rhombohedral Cd2ScPaO6 (R3) was studied in r2SCAN shifted to the HSE06 gap, where its photon energy hν at the 1 per micron onset of direct absorption equals 4.60 eV, its calculated E_onset − Eg equals 0.47 eV, its photon energy hν at the 10 per micron onset of direct absorption equals 5.18 eV, its absorption coefficient at 589 nm from direct transitions equals 0.00 per μm and its theoretical maximum power conversion efficiency of a 0.5 μm thick solar cell from direct absorption equals 0.0 %.
rhombohedral Mg2PtCu3 (R-3m) was studied in r²SCAN, where its incompressibility equals 124 GPa.
monoclinic BiSe2 (C2/m) was studied in r2SCAN+rVV10, where its stiffness coefficient c11 equals 58.8 GPa, its stiffness coefficient c12 equals 26.5 GPa, its stiffness coefficient c13 equals 15.7 GPa, its stiffness coefficient c22 equals 64.4 GPa, its stiffness coefficient c23 equals 12.9 GPa and its stiffness coefficient c33 equals 66.4 GPa.
Within GGA-PBEsol, MoBe2 (Fd-3m) is found to have a bulk resistivity times mean free path, ρ0λ of 23.7 10⁻¹⁶ Ω m², a best-axis ρλ product of 23.7 10⁻¹⁶ Ω m², a product of bulk resistivity and mean free path along the least favourable axis of 23.7 10⁻¹⁶ Ω m² and a spin polarization of the current (negative for minority spin) of 0.00 %.